formula, symmetry, method, result
Mg6Sr3Zn5, Pmmn, r2SCAN, energy above hull 27 meV/atom; cohesive energy 1.79 eV/atom; states at Fermi level 0.50 per eV per atom; unenhanced Sommerfeld coefficient 16.4 mJ/(mol K²); density 3.63 g/cm³
Cu3Ni2O6Rh, C2/m, r²SCAN+U, energy above hull 42 meV/atom; states at Fermi level 0.43 per eV per atom; unenhanced Sommerfeld coefficient 12.2 mJ/(mol K²); density 6.33 g/cm³